MgCd3Te4 (space group R3m) | vdW-DF-C09 | orientationally averaged effective hole mass (harmonic average): 0.209 mₑ
kermesite (Sb2OS2), 2D slab, 1 layer thick | BLYP+D3 | orientationally averaged effective hole mass (harmonic average): 2.459 mₑ
TiGeO4 (space group I-4m2, tetragonal), (001) biaxial strain, ε = +2.4% | rev-vdW-DF2 (remark: doubtful) | orientationally averaged effective hole mass (harmonic average): 1.845 mₑ
Mg2Be2SSe3 (space group P3m1) | r2SCAN | orientationally averaged effective hole mass (harmonic average): 0.609 mₑ
Cu3AuS2 (space group R32), +4.5% uniaxial strain along [0001], other dimensions held | r2SCAN | orientationally averaged effective hole mass (harmonic average): 1.912 mₑ | ΔE vs. the undeformed cell: 5.789 meV atom⁻¹ | uniaxial stress (tension positive): 2.123 GPa
ordered Sr5N2Se0.5S1.5 (space group P1, triclinic), (010) biaxial strain, ε = -2% | MS0 | orientationally averaged effective hole mass (harmonic average): 1.963 mₑ
HgBaRbSb (space group F-43m, cubic) | PBEsol | orientationally averaged effective hole mass (harmonic average): 0.378 mₑ | Voigt–Reuss–Hill shear modulus: 15.21 GPa | modulus of elasticity (Hill average): 37.87 GPa | c11: 39.69 GPa | c12: 17.20 GPa
BaGa2O4 (space group Fd-3m) | LMBJ | orientationally averaged effective hole mass (harmonic average): 2.391 mₑ